Computed values

We ran r2SCAN+U on Cu2NiF5 (Cmcm) and found that its bulk modulus is 76 GPa.